Computed values

AlGaMgSe2Te2 in P1, No. 1, at 300 K
functional: r2SCAN+rVV10
κL along a: 5.1 W/mK
LTC along the b-axis: 5.3 W/mK
κph ∥ c: 7.0 W/mK

Ge8Sb36Te56 glass
functional: r2SCAN+rVV10
remark: a learned potential made the glass; its conductivities tend to be high
k_min(300 K) in the Cahill-Pohl model: 0.24 W/mK
high-temperature minimum thermal conductivity (Cahill model): 0.24 W/mK
longitudinal acoustic (LA) sound velocity vLA: 2.24 km/s
transverse speed of sound: 1.20 km/s

Fe6Ga intermetallic in R-3m, No. 166
functional: r2SCAN meta-GGA
elastic shear modulus: 71.3 GPa
Young's modulus: 188 GPa
Poisson's ratio ν: 0.32
volumetric mass density: 8.06 g cm⁻³
incompressibility K: 171 GPa
elastic anisotropy (universal index): 2.5

La2Mo3O12 (lanthanum molybdenum oxide) in P-421m, No. 113, (001) surface plane, terminated by O over Mo
functional: r2SCAN meta-GGA
outward shift δz of outer O atoms with respect to mid-slab: -0.03 Å

C4H8F4MoN2O4Zn in P3121, No. 152
functional: r2SCAN+rVV10
number of 2p electrons per nitrogen atom in filled states: 3.6
occupied N 2p band center relative to the valence band maximum: -4.47 eV
number of 1s electrons per hydrogen atom in filled states: 0.5
occupied H 1s band center relative to the valence band maximum: -6.32 eV
number of 3d electrons per zinc atom in filled states: 10
occupied Zn 3d band center relative to the valence band maximum: -3.77 eV

Rb2AuAs (rubidium gold arsenide) in Cmcm, No. 63
functional: r2SCAN+rVV10
atomic volume: 31.8 Å³ per atom

BiAlF6 (bismuth aluminum fluoride) in R-3, No. 148
functional: r2SCAN shifted to the HSE06 gap + SOC
direct optical absorption onset E_onset at 1 μm⁻¹: 6.07 eV
calculated onset energy in excess of the band gap Eg: 0.03 eV
direct optical absorption onset E_onset at 10 μm⁻¹: 6.08 eV
α_direct at λ = 589 nm: 0.00 per μm
limiting efficiency of a 0.5-micrometre-thick solar cell based on the direct absorption spectrum: 0.0 %

AgSSeTl in I212121, No. 24
functional: PET-OMat-S (machine-learned potential)
lowest optical phonon frequency at Γ (imaginary shown as negative): 31.28 1/cm
isotropic average of the lattice thermal conductivity tensor at 300 K: 1.831 W/mK
mean κ_lat of the monoisotopic crystal at T = 300 K: 1.836 W/mK

Ga5SbAs4 in Cmc21
functional: r2SCAN meta-GGA
net spin moment: 0.00 Bohr magnetons per atom

AsSZn in Pmn21, No. 31
functional: SevenNet-l3i5 (machine-learned potential)
remark: without LO-TO splitting
ω_max(Γ): 348 1/cm

Y8Si11 in Imm2, dilute Zn solute
functional: r2SCAN meta-GGA
remark: it replaces Si
enthalpy of solution at saturation: 0.09 eV
volume difference relative to the pure host: 4.8 Å³ per solute atom

Pt3TeS3Se2 in P3m1, -3% biaxial strain in the (0001) plane
functional: r2SCAN+D3(BJ)
atomic volume: 20.3 Å³ per atom

KGaNpO5 (potassium gallium neptunium oxide) in C2/c, No. 15
functional: r2SCAN meta-GGA
hull distance: 81 meV/atom
cohesive energy: 5.34 eV atom⁻¹
volumetric mass density: 5.69 g cm⁻³
SOC-corrected formation energy: -2.598 eV atom⁻¹

SnI2 in R-3m
functional: rev-vdW-DF2
lowest optical phonon frequency at Γ (imaginary shown as negative): 64.20 1/cm
isotropic average of the lattice thermal conductivity tensor at 300 K: 0.850 W/mK
κ_lat ⊥ c at 300 K: 1.026 W/mK
lattice thermal conductivity in the c direction at 300 K: 0.497 W/mK
mean κ_lat of the monoisotopic crystal at T = 300 K: 0.852 W/mK

Tm2Te5 (thulium telluride) in Cmcm, No. 63
functional: r2SCAN+rVV10
bulk modulus B0: 52 GPa

ZrAuGa intermetallic in P63/mmc, No. 194
functional: PET-OMat-S (machine-learned potential)
lowest optical phonon frequency at Γ (imaginary shown as negative): -49.80 1/cm

Rb2KPuCl6 (rubidium potassium plutonium chloride) in P21/c, No. 14
functional: r2SCAN+U
hull distance: 15 meV/atom
volumetric mass density: 3.26 g cm⁻³

NaLiCdTiO4 in I-4, -3% biaxial strain in the (001) plane
functional: HSE06+BSE
binding energy Eb of the lowest-energy direct exciton: 0.753 eV
photon energy of the first optically allowed exciton resonance: 4.448 eV
BSE refractive index at 589 nm: 1.988

ZrFeCo2 intermetallic in R-3m, No. 166
functional: r2SCAN meta-GGA
average atomic basin volume of zirconium from Bader analysis: 14.0 Å³
average atomic basin volume of iron from Bader analysis: 12.9 Å³
average atomic basin volume of cobalt from Bader analysis: 13.9 Å³

C9H4S4 in C2/c, No. 15
functional: r2SCAN+rVV10
mh* along b: 8.4 m_0
m*h (∥ [101]): 25 m_0

dinickel silicide/silicon(110) contact, with segregated N
functional: r2SCAN meta-GGA
interface energy per unit area: 0.80 J m⁻²

ordered La2Si0.5Ge0.5S in I-4m2, No. 119
functional: HSEsol
atomic volume: 27.2 Å³ per atom

BaAg2ZrBr8 in P-1
functional: r2SCAN+rVV10
hull distance: 55 meV/atom
cohesive energy: 3.59 eV atom⁻¹
volumetric mass density: 4.80 g cm⁻³

CuNiPdO4 in Imma
functional: r2SCAN+U
remark: elastically unstable
volumetric mass density: 6.56 g cm⁻³

CsBiS2 in R-3m
functional: r2SCAN+rVV10 shifted to the HSE06 gap
calculated onset energy in excess of the band gap Eg: 0.72 eV
direct optical absorption onset E_onset at 10 μm⁻¹: 3.01 eV
α_direct at λ = 589 nm: 0.00 per μm
limiting efficiency of a 0.5-micrometre-thick solar cell based on the direct absorption spectrum: 7.8 %

F-43m InSb(110) on R-3m Ba3V2O8(01-12)
functional: r2SCAN+rVV10
work of separation per unit area: 0.45 J m⁻²
minimum interfacial distance: 2.17 Å
interface dipole potential step ΔV: 1.24 eV

steedeite (BH2Mn2NaO11Si3)
functional: r2SCAN+U
elastic stiffness constant C24: -3.0 GPa
elastic stiffness constant C25: -2.9 GPa
elastic stiffness constant C26: -4.7 GPa
elastic stiffness constant C34: -13.5 GPa
elastic stiffness constant C35: -9.3 GPa
elastic stiffness constant C36: 4.8 GPa

P_Si at the Ti(0001)/4H-SiC(0001) interface, 3.05×10¹⁴ per cm²
functional: HSE06 hybrid DFT
remark: a lone dopant may differ; an idealized interface; the same calculation in r2SCAN failed its lab check on Si and Ge
ΔE(X_Si, 4H-SiC bulk) vs. main interface site: 1.59 eV
relative energy of the substitutional impurity on the Si site in the third atomic layer of 4H-SiC, referenced to the main interface site: 0.89 eV
Si-substitutional impurity energy in the first 4H-SiC atomic layer at the interface, with the main interface site as zero: 0.00 eV

Cr2AlB6 (chromium aluminum boride) in P6/mmm, No. 191
functional: r2SCAN meta-GGA
σ_abs/V for a small spherical nanoparticle in water at λ = 400–700 nm: 16 μm²/μm³
σ_abs/V for a small spherical nanoparticle in water at λ = 700–1350 nm: 5.0 μm²/μm³

AsB7N3P3 in Imm2, No. 44, +1.6% uniaxial strain along [001]
functional: HSE06 hybrid DFT
calculated energy band gap: 1.23 eV

WTe2 in P-6m2
functional: r2SCAN+rVV10
m*_DOS (electrons): 2.7 m_0
conduction band effective density of states Nc at 300 K: 1.1e+20 cm^-3
gap to the next-higher conduction band: 0.00 eV
effective mass (holes): 1.1 m_0
effective hole mass for density of states calculations: 2.0 m_0
effective valence band density of states (300 K): 7e+19 cm^-3

Ti3TaGa2N2 (titanium tantalum gallium nitride) in P3m1, No. 156
functional: HSE06 hybrid DFT
density of electronic states g(E) within roughly 0.4 eV on either side of the Fermi level: 0.339 states/eV per atom